1. VCr2 in I4/mmm: DFT-r2SCAN states at the Fermi level per eV per atom of its element (V 3d) 0.82, states at the Fermi level per eV per atom of its element (Cr 3d) 0.39